We ran MS0 on MgSc2HfN4 [#10] and found that its unit cell volume is 90.06 Å³ and its number of atoms in the cell is 8.
We ran PBEsol on cubic perovskite CaZrO3 and found that its unit cell volume is 68.95 Å³ and its number of atoms in the cell is 5.
When Co3(AsO4)2 [#82] is calculated with r2SCAN+U, the unit cell volume (78 atoms) is 884.5 Å³.
We ran MACE-MPA-0 (machine-learned potential) on L12 TaRh3 [Pm-3m] and found that its unit cell volume is 59.46 Å³, its number of formula units Z is 1 and its volume per atom is 14.87 Å³.
When ZrCoNiZn [#216] is calculated with MACE-MPA-0 (machine-learned potential), the unit cell volume is 225.5 Å³ and the number of formula units Z is 4.
We ran TPSS on W2MoS9 [#65] and found that its unit cell volume is 672.1 Å³ and its number of atoms in the cell is 24.
When MnAgAs [P4/nmm] is calculated with r2SCAN+rVV10, the unit cell volume (6 atoms) is 113.4 Å³.
When Ti5MnRu6 [#71] is calculated with r²SCAN, the unit cell volume is 343.0 Å³ and the number of formula units Z is 2.
We ran LDA on In3AlN4 [#166] and found that its unit cell volume (hexagonal axes) is 272.0 Å³ and its number of formula units Z is 3.
When Nb3AlC2 [#194] is calculated with PBE, the unit cell volume is 162.3 Å³ and the number of formula units Z is 2.
We ran PBEsol on ScTa2Sn4 [#139] and found that its unit cell volume (Z = 2) is 298.6 Å³.
We ran r2SCAN+rVV10 on Y2Pd3Te3 [#44] and found that its unit cell volume (Z = 2) is 406.1 Å³.